DFT results

C36H34N2NiO6 (P-1, triclinic) was studied in r2SCAN+rVV10, where its magnetic moment equals 0.0 μB/atom.
Within r2SCAN, gamma titanium monoaluminide is found to have a magnitude of e²qQ/h at the Al site of 8.63 MHz and a highest Al NQR frequency of 2.59 MHz.
Within r2SCAN, B2Co5HfSc2 (P4/mbm, tetragonal) is found to have a B 2p electron count per atom (filled states) of 2.7 and an EF-referenced center of mass of the occupied B 2p partial DOS of -4.10 eV.
Within r2SCAN, Ni2ScY (P4/mmm, tetragonal) is found to have a C_abs/V of a small sphere in water (400–700 nm) of 21 μm²/μm³ and a C_abs/V of a small sphere in water (700–1350 nm) of 8.2 μm²/μm³.
Within r2SCAN, a random solid solution of RuSc0.267Si0.733 (Pm-3m, cubic) is found to have a mean atomic volume of 13 Å³/atom.
Within r2SCAN, AgAl2CuO4 (P-6m2, hexagonal) is found to have a percent change in lattice parameter a per 1% change in volume of 0.40 and a Δc/c0 in percent at a ΔV/V0 of 1% of 0.21.
the interface between W(110) and TiO2-terminated SrTiO3(001) was studied in r2SCAN+rVV10 with HSE06 band edges, where its Schottky barrier height for electrons equals 0.149 eV.
Within r2SCAN, BaNNbO2 (P4/mmm, tetragonal) is found to have a minimum niobium–nitrogen bond distance d_min of 2.05 Å, a minimum niobium–oxygen bond distance d_min of 2.06 Å and a minimum barium–oxygen bond distance d_min of 2.90 Å.